First-principles data

Calculations on La4SiTe3 [P2/c, #13] with r²SCAN+rVV10 yield a states at the Fermi level per eV per atom of its element (La 5d) of 0.66, a states at the Fermi level per eV per atom of its element (La 4f) of 0.097, a states at the Fermi level per eV per atom of its element (Si 3p) of 0.10, a states at the Fermi level per eV per atom of its element (Te 5s) of 0.002 and a states at the Fermi level per eV per atom of its element (Te 5p) of 0.056.

With r²SCAN, we obtain for Cu3Rh2Sc4 [C2/m, #12] a states at the Fermi level per eV per atom of its element (Sc 3d) of 0.62, a states at the Fermi level per eV per atom of its element (Rh 4d) of 0.28 and a states at the Fermi level per eV per atom of its element (Cu 3d) of 0.087.

With r²SCAN, we obtain for RhLa3Ca [Pm-3m, #221] a states at the Fermi level per eV per atom of its element (Ca 3d) of 0.57, a states at the Fermi level per eV per atom of its element (La 5d) of 1.67, a states at the Fermi level per eV per atom of its element (La 4f) of 0.16 and a states at the Fermi level per eV per atom of its element (Rh 4d) of 0.17.

Calculations on Ga2AuMgLa [Imm2, #44] with r²SCAN yield a states at the Fermi level per eV per atom of its element (La 5d) of 0.83, a states at the Fermi level per eV per atom of its element (La 4f) of 0.094, a states at the Fermi level per eV per atom of its element (Au 5d) of 0.080, a states at the Fermi level per eV per atom of its element (Ga 4s) of 0.032 and a states at the Fermi level per eV per atom of its element (Ga 4p) of 0.32.

Calculations on Ca2InSn5 [Pbam] with r²SCAN yield a states at the Fermi level per eV per atom of its element (Ca 3d) of 0.30, a states at the Fermi level per eV per atom of its element (In 5s) of 0.13, a states at the Fermi level per eV per atom of its element (In 5p) of 0.34, a states at the Fermi level per eV per atom of its element (Sn 5s) of 0.079 and a states at the Fermi level per eV per atom of its element (Sn 5p) of 0.40.

With r²SCAN, we obtain for RuZrB4 [Cmmm, #65] a states at the Fermi level per eV per atom of its element (Zr 4d) of 0.36, a states at the Fermi level per eV per atom of its element (Ru 4d) of 0.63 and a states at the Fermi level per eV per atom of its element (B 2p) of 0.11.

Calculations on SrLa2Zn3 [P4/mmm] with r²SCAN yield a states at the Fermi level per eV per atom of its element (Sr 4d) of 0.71, a states at the Fermi level per eV per atom of its element (La 5d) of 1.07, a states at the Fermi level per eV per atom of its element (La 4f) of 0.14 and a states at the Fermi level per eV per atom of its element (Zn 3d) of 0.011.

With r²SCAN, we obtain for ZrCoSn [F-43m] a states at the Fermi level per eV per atom of its element (Zr 4d) of 0.94, a states at the Fermi level per eV per atom of its element (Co 3d) of 1.43, a states at the Fermi level per eV per atom of its element (Sn 5s) of 0.015 and a states at the Fermi level per eV per atom of its element (Sn 5p) of 0.41.

Calculations on ZnCa2Si3 [Fmmm, #69] with r²SCAN yield a states at the Fermi level per eV per atom of its element (Ca 3d) of 0.50, a states at the Fermi level per eV per atom of its element (Zn 3d) of 0.011 and a states at the Fermi level per eV per atom of its element (Si 3p) of 0.19.

Calculations on Ga4AgPdSc2 [Amm2, #38] with r²SCAN yield a states at the Fermi level per eV per atom of its element (Sc 3d) of 0.60, a states at the Fermi level per eV per atom of its element (Pd 4d) of 0.10, a states at the Fermi level per eV per atom of its element (Ag 4d) of 0.051, a states at the Fermi level per eV per atom of its element (Ga 4s) of 0.017 and a states at the Fermi level per eV per atom of its element (Ga 4p) of 0.16.

With r²SCAN, we obtain for Al4CoY [Cmcm, #63] a states at the Fermi level per eV per atom of its element (Y 4d) of 0.40, a states at the Fermi level per eV per atom of its element (Co 3d) of 0.55 and a states at the Fermi level per eV per atom of its element (Al 3p) of 0.19.

Calculations on Ga2ZnCuSr [I-4m2, #119] with r²SCAN yield a states at the Fermi level per eV per atom of its element (Sr 4d) of 0.53, a states at the Fermi level per eV per atom of its element (Cu 3d) of 0.13, a states at the Fermi level per eV per atom of its element (Zn 3d) of 0.016, a states at the Fermi level per eV per atom of its element (Ga 4s) of 0.048 and a states at the Fermi level per eV per atom of its element (Ga 4p) of 0.58.